Simulation summary

DFT-PBEsol run on ordered Hf₀.₅Zr₀.₅Al₃ (I4mm) finished: density = 5.30 g/cm³, energy above competing phases = 0 meV/atom, states at Fermi level = 0.28 per eV per atom
r²SCAN+rVV10 run on SrMgIn2 (Cmcm) finished: density = 5.16 g/cm³, energy above competing phases = 87 meV/atom, cohesive energy = 2.65 eV/atom, states at Fermi level = 0.43 per eV per atom
DFT-r2SCAN run on ScRh₆Ge₄ (P6̄m2) finished: density = 9.55 g/cm³, energy above competing phases = -7 meV/atom, cohesive energy = 5.46 eV/atom, states at Fermi level = 0.36 per eV per atom
DFT-r2SCAN run on zinc-blende ZnS (F-43m) finished: density = 4.13 g/cm³, energy above competing phases = -599 meV/atom, cohesive energy = 3.19 eV/atom [lab value: density 4 g/cm³ (sphalerite, specific gravity), cohesive energy 3.17 eV per atom (β, 298 K)]
optB86b-vdW run on Ta₂BS₂ (P6₃/mmc) finished: density = 8.73 g/cm³, energy above competing phases = 313 meV/atom, states at Fermi level = 0.38 per eV per atom
DFT-r2SCAN run on Ta₄Pt₅Ga₄ (P4̄3m) finished: density = 14.31 g/cm³, cohesive energy = 6.04 eV/atom, states at Fermi level = 0.287 per eV per atom
DFT-r2SCAN run on Fe₂MnAl (I4/mmm) finished: density = 6.35 g/cm³, energy above competing phases = 85 meV/atom, cohesive energy = 4.14 eV/atom, states at Fermi level = 0.73 per eV per atom
DFT-r2SCAN run on TbB₂C (Pbam) finished: density = 7.37 g/cm³, energy above competing phases = -2 meV/atom, states at Fermi level = 0.20 per eV per atom
r²SCAN+rVV10 run on ordered Ag₃AuTe₁.₅S₀.₅ (R32) finished: density = 9.07 g/cm³, energy above competing phases = 10 meV/atom, cohesive energy = 3.18 eV/atom
DFT-r2SCAN run on RuCuZn2 (Fm-3m) finished: density = 9.53 g/cm³, energy above competing phases = 85 meV/atom, cohesive energy = 3.34 eV/atom, states at Fermi level = 0.25 per eV per atom
r²SCAN+U run on BaWF₆ (C2/m) finished: density = 5.79 g/cm³
LAK run on Sc₂HfN₃ (I4/mmm) finished: density = 7.38 g/cm³, states at Fermi level = 0.17 per eV per atom